Simulation summary

Task: estimate the r2SCAN result for In2PtRhBa in P4/nmm.
Answer: enthalpy of formation -0.68 eV atom⁻¹

Task: estimate the r2SCAN result for Zn6Ba5 in Cmmm.
Answer: average volume per atom 33.2 Å3/atom

Task: estimate the PBEsol result for CuSbS in Pmn21.
Answer: frequency of the lowest Γ-point optical mode (negative values denote imaginary frequencies) 61.44 cm-1

Q: What does r2SCAN give for Ti3La2O9 in P63/m?
A: The effective mass of conduction electrons within the a–b plane is 17 m₀ and the electron effective mass m_e* along the c direction is 8.0 m₀.

Q: What does r2SCAN give for NpAgSr2O6 in C2/m?
A: The average volume per atom is 15.1 Å3/atom.

Q: What does r2SCAN give for Y3Ni4Zn2 in Amm2?
A: The C44 is 36.7 GPa, the C55 is 41.5 GPa and the C66 is 41.1 GPa.

Q: What does r2SCAN+rVV10 give for C12H18O2S in C2?
A: The conduction-band density-of-states effective mass is 3.5 m₀, the CB effective density of states at room temperature is 1.6e+20 per cm³, the splitting between the lowest and second-lowest conduction bands is 0.31 eV, the hole effective mass is 33 m₀, the hole density-of-states effective mass is 12 m₀ and the N_V (300 K) is 1.1e+21 per cm³.

Task: estimate the HSE06 + SOC result for conduction electrons in Ruddlesden–Popper Ti3Sr4O10.
Answer: highest power factor normalised by the relaxation time at room temperature 8.1 ×10¹⁰ W/(m K² s), highest power factor normalised by the relaxation time at 600 K 18 ×10¹⁰ W/(m K² s) and highest power factor normalised by the relaxation time at 900 K 30 ×10¹⁰ W/(m K² s)

Q: What does r2SCAN give for Ca2In7Sn2 in C2/m?
A: The optical reflectivity R at 450 nm is 76 %, the optical reflectivity R at 550 nm is 78 %, the optical reflectivity R at 633 nm is 78 % and the optical reflectivity R at 650 nm is 79 %.

Task: estimate the r2SCAN result for Co4RhIr in F-43m.
Answer: J_s 1.56 T and spin polarization at E_F -63 %

Task: estimate the HSE06 result for Na2KCsTe2 in P4mm (+1.2% biaxial strain parallel to (110)).
Answer: frequency of the lowest Γ-point optical mode (negative values denote imaginary frequencies) 47.67 cm-1

Q: What does r2SCAN give for Tl2NpO6 in Pbcn (remark: the magnetic order is undecided)?
A: The largest atom-resolved magnetic moment is 0.99 μB, the J_s is 0.00 T and the FM stabilisation energy against the most favourable competing order is -1 meV per magnetic atom.

Q: What does r2SCAN give for Zr2VMo3 in R-3m?
A: The bare intraband plasma frequency ħω_p is 4.44 eV, the lowest of the three principal unscreened plasma energies is 3.65 eV, the lowest-energy plasmon is 10.24 eV, the plasmonic FOM (−Re ε/Im ε) at 633 nm is 0.00, the solar absorptivity of the opaque material is 36 % and the light transmittance τ_v of a 10 nm layer is 12 %.

Task: estimate the vdW-DF-C09 result for Y8AsPS4 in Amm2.
Answer: near-Fermi-level density of states (DOS, window half-width ≈ 0.4 eV) 0.583 states/eV per atom

Q: What does r2SCAN give for Hf3Zr3MnTe2 in P-62m?
A: The Drude plasma energy ħΩ_p is 2.54 eV, the rms band velocity at the Fermi level is 3.27 ×10⁵ m/s, the ρ_0λ product is 26.6 ×10⁻¹⁶ Ω m², the min. plasma freq. is 1.49 eV, the largest principal plasma frequency is 3.86 eV and the resistivity scaling figure of merit ρλ for the best axis is 12.0 ×10⁻¹⁶ Ω m².

Task: estimate the PBEsol result for bismuth metasilicate in Cmc21 (-2% uniaxial strain parallel to [100]) (remark: without LO-TO splitting).
Answer: ω_max(Γ) 1004 cm-1

Q: What does r2SCAN+U+rVV10 give for Fe2CaNaCl8 in P-1?
A: The energy above the convex hull is 119 meV atom⁻¹ and the density ρ is 2.37 g/cm^3.

Task: estimate the r2SCAN result for NbMoCN in P3m1.
Answer: average volume per atom 10.8 Å3/atom

Q: What does r2SCAN give for YPt6Cu6 in Immm?
A: The ρλ figure of merit along the worst transport axis is 21.7 ×10⁻¹⁶ Ω m².

Q: What does r2SCAN+rVV10 with HSE06 band edges give for a tetragonal Nb3Si2(110)/orthorhombic Al4CO4(110) Schottky contact (remark: this method failed a lab check: a barrier's change between two metals on one substrate)?
A: The Schottky barrier Φ_n is 2.10 eV and the Schottky barrier Φ_p is 3.11 eV.

Task: estimate the r2SCAN result for Os2ZnSr6O12 in C2/m.
Answer: average volume per atom 14.0 Å3/atom

Task: estimate the HSE06 + SOC result for holes in Sr2CaAs2 in Ibam.
Answer: Seebeck coefficient α for a doping density of 1e+18/cm³ at room temperature 480 uV/K, Seebeck coefficient α for a doping density of 1e+19/cm³ at room temperature 286 uV/K, Seebeck coefficient α for a doping density of 1e+20/cm³ at room temperature 122 uV/K and Seebeck coefficient α for a doping density of 1e+21/cm³ at room temperature 59 uV/K

Q: What does r2SCAN give for 6R-calcium digermanide in R-3m?
A: The optical reflectivity R at 450 nm is 53 %, the optical reflectivity R at 550 nm is 48 %, the optical reflectivity R at 633 nm is 45 % and the optical reflectivity R at 650 nm is 45 %.

Task: estimate the r2SCAN result for TaCoIr in C2/m.
Answer: partial DOS of Ta 5d states at E_F per eV and Ta atom 0.43, partial DOS of Co 3d states at E_F per eV and Co atom 0.47 and partial DOS of Ir 5d states at E_F per eV and Ir atom 0.22